Simulation summary

When the C–Sb complex (C_Si–Sb_Si) in diamond cubic silicon (Fd-3m) is calculated with hybrid DFT (HSE06), the binding energy of the complex for Fermi energy at the valence band edge (energy released on pairing) is -0.11 eV, the binding energy of the complex for Fermi energy at mid-gap (energy released on pairing) is -0.11 eV, the binding energy of the complex for Fermi energy at the conduction band edge (energy released on pairing) is 0.05 eV and the binding energy of the complex for neutral pair from neutral constituents (energy released on pairing) is 0.02 eV.
We ran DFT (r2SCAN) on Be on Ga's site next to Li on Ga's site in beta-Ga2O3 (C2/m) (remark: the host may rearrange around Be_Ga–Li_Ga(+1)) and found that its binding energy of the complex for (Be_Ga-Li_Ga)^• from Be_Ga^× + Li_Ga^• (energy released on pairing) is 0.36 eV.
We ran DFT (r2SCAN) on the Mg–Zn complex (Mg_Al–Zn_Al) in wurtzite aluminum nitride and found that its binding energy of the complex for (Mg_Al-Zn_Al)^• from Mg_Al^× + Zn_Al^• (energy released on pairing) is 0.18 eV, its binding energy of the complex for (Mg_Al-Zn_Al)^× from Mg_Al^× + Zn_Al^× (energy released on pairing) is 0.21 eV, its binding energy of the complex for (Mg_Al-Zn_Al)′ from Mg_Al′ + Zn_Al^× (energy released on pairing) is 0.17 eV and its binding energy of the complex for (Mg_Al-Zn_Al)′′ from Mg_Al′ + Zn_Al′ (energy released on pairing) is -0.62 eV.
We ran hybrid DFT (HSE06) on the Nb–vacancy complex (Nb_Ti–V_Ti) in anatase (titanium dioxide) and found that its binding energy of the complex for Fermi energy at the conduction band edge (energy released on pairing) is 0.57 eV.
We ran hybrid DFT (HSE06) on Ga on Sb's site next to interstitial H in zinc-blende GaSb (F-43m) (remark: Ga_Sb(0) may not be converged) and found that its binding energy of the complex for Fermi energy at the valence band edge (energy released on pairing) is 1.10 eV and its binding energy of the complex for neutral pair from neutral constituents (energy released on pairing) is 1.85 eV.
When the Al–W complex (Al_Zr–W_Hf) in ordered Hf0.5Zr0.5O2 (Pc) (modeled as an ordered alloy) is calculated with hybrid DFT (HSE06) (remark: the host may rearrange around Al_Zr(+1)), the binding energy of the complex for Fermi level at the host's own trapped hole's level (energy released on pairing) is 0.22 eV.
We ran hybrid DFT (HSE06) on the Mg–vacancy complex (Mg_In–V_O) in bixbyite indium oxide (Ia-3) and found that its binding energy of the complex for (Mg_In-V_O)^•• from Mg_In^× + V_O^•• (energy released on pairing) is 0.50 eV and its binding energy of the complex for (Mg_In-V_O)^• from Mg_In′ + V_O^•• (energy released on pairing) is 1.09 eV.
When In on Hf's site next to Lu on Hf's site in monoclinic HfO2 (P21/c) is calculated with PBE0 (remark: the host may rearrange around In_Hf–Lu_Hf(0)), the binding energy of the complex for (In_Hf-Lu_Hf)^× from In_Hf^× + Lu_Hf^× (energy released on pairing) is 1.32 eV.
We ran hybrid DFT (HSE06) on the H–H complex (H_i–H_i) in alpha-quartz silica (P3221) (remark: the host may rearrange around H_i–H_i(-2)) and found that its binding energy of the complex for Fermi energy at the conduction band edge (energy released on pairing) is -0.63 eV.
When Sn on In's site next to a vacancy of In in InGaZnO4 (P2/m) (an ordered alloy) is calculated with hybrid DFT (HSE06), the binding energy of the complex for (Sn_In-V_In)′ from Sn_In^• + V_In′′ (energy released on pairing) is 1.00 eV and the binding energy of the complex for (Sn_In-V_In)′′ from Sn_In^• + V_In′′′ (energy released on pairing) is 1.22 eV.
We ran PBE0 on a vacancy of N next to a vacancy of Si in Si2N2O (Cmc21) (remark: v_N–v_Si can rearrange into a lower defect; v_N can rearrange into a lower defect; v_Si can rearrange into a lower defect) and found that its binding energy of the complex for (V_N-V_Si)^• from V_N^• + V_Si^× (energy released on pairing) is 2.76 eV and its binding energy of the complex for (V_N-V_Si)^× from V_N^• + V_Si′ (energy released on pairing) is 4.69 eV.
When the Ag–F complex (Ag_Zn–F_O) in wurtzite zinc oxide is calculated with PBE0, the binding energy of the complex for (Ag_Zn-F_O)^• from Ag_Zn^× + F_O^• (energy released on pairing) is 0.51 eV and the binding energy of the complex for (Ag_Zn-F_O)^× from Ag_Zn′ + F_O^• (energy released on pairing) is 0.91 eV.
We ran DFT (r2SCAN) on the Sn–C complex (Sn_C–C_i) in cubic diamond (carbon) (remark: Sn_C–C_i(-1) may not be converged) and found that its binding energy of the complex for (Sn_C-C_i)′ from Sn_C^× + C_i′ (energy released on pairing) is 3.18 eV.
When the C–H complex (C_N–H_i) in cubic boron nitride (BN) (F-43m) is calculated with DFT (r2SCAN), the binding energy of the complex for (C_N-H_i)^× from C_N′ + H_i^• (energy released on pairing) is 2.24 eV and the binding energy of the complex for (C_N-H_i)′′ from C_N′ + H_i′ (energy released on pairing) is -0.59 eV.
When C on Ga's site next to In on Ga's site in wurtzite GaN (P63mc) is calculated with hybrid DFT (HSE06), the binding energy of the complex for Fermi energy at the valence band edge (energy released on pairing) is 0.47 eV, the binding energy of the complex for Fermi energy at mid-gap (energy released on pairing) is 0.20 eV, the binding energy of the complex for Fermi energy at the conduction band edge (energy released on pairing) is 0.40 eV and the binding energy of the complex for neutral pair from neutral constituents (energy released on pairing) is 0.40 eV.
We ran DFT (r2SCAN) on the C–O complex (C_Si–O_i) in beta-silicon nitride (remark: C_Si–O_i(-4) can rearrange into a lower defect; some electrons of C_Si–O_i(-4) may be the host's own; C_Si–O_i(-4) may not be converged; C_Si–O_i can rearrange into a lower defect; the host may rearrange around O_i(-2)) and found that its binding energy of the complex for (C_Si-O_i)′′′′ from C_Si′′ + O_i′′ (energy released on pairing) is -0.74 eV.
We ran PBE0 on Ca on Al's site next to Zn on Al's site in alpha-Al2O3 (R-3c) (remark: the host may rearrange around Ca_Al–Zn_Al(+2)) and found that its binding energy of the complex for (Ca_Al-Zn_Al)^•• from Ca_Al^• + Zn_Al^• (energy released on pairing) is 0.77 eV.
We ran DFT (r2SCAN) on Ti on Zr's site next to a vacancy of O in monoclinic ZrO2 (P21/c) and found that its binding energy of the complex for (Ti_Zr-V_O)^••• from Ti_Zr^• + V_O^•• (energy released on pairing) is 0.37 eV, its binding energy of the complex for (Ti_Zr-V_O)^•• from Ti_Zr^× + V_O^•• (energy released on pairing) is 0.49 eV, its binding energy of the complex for (Ti_Zr-V_O)^• from Ti_Zr^× + V_O^• (energy released on pairing) is 0.68 eV, its binding energy of the complex for (Ti_Zr-V_O)^× from Ti_Zr′ + V_O^• (energy released on pairing) is 0.66 eV and its binding energy of the complex for (Ti_Zr-V_O)′ from Ti_Zr′ + V_O^× (energy released on pairing) is 0.26 eV.
When the O–vacancy complex (O_P–V_P) in zinc-blende indium phosphide (F-43m) is calculated with hybrid DFT (HSE06) (remark: the host may rearrange around O_P–v_P(+2)), the binding energy of the complex for (O_P-V_P)^•• from O_P^• + V_P^• (energy released on pairing) is 0.20 eV.